DFT results

trigonal Be2CaP2 in P-3m1 / r2SCAN+rVV10 / unit cell volume: 79.55 Å³ / number of atoms in the cell: 5 / volume per atom: 15.91 Å³
monoclinic Cd4HgSSeTe3 in Cm / r2SCAN / unit cell volume (20 atoms): 635.0 Å³ / volume per atom: 31.75 Å³
rhombohedral N4Sr2Y3 in R-3m / PBEsol / unit cell volume (hexagonal axes): 490.6 Å³ / number of formula units Z: 3
tetragonal AlCoFe2 in P4/mmm / MACE-MPA-0 (machine-learned potential) (remark: doubtful: it relaxed to a cell whose proportions differ from the given one's by over 8%) / unit cell volume: 47.65 Å³ / number of formula units Z: 1
monoclinic Mo2SeTe7W2 in Pm / PBE+D3(BJ) / unit cell volume: 288.3 Å³ / number of formula units Z: 1
orthorhombic Ga2SeTe in Pbcm / PBE / unit cell volume: 423.2 Å³ / number of atoms in the cell: 16
orthorhombic B4FeW4 in Immm / r2SCAN / unit cell volume (18 atoms): 189.2 Å³
MgLa2SiO6 in R-3 / r2SCAN / unit cell volume (hexagonal axes, Z = 3): 331.1 Å³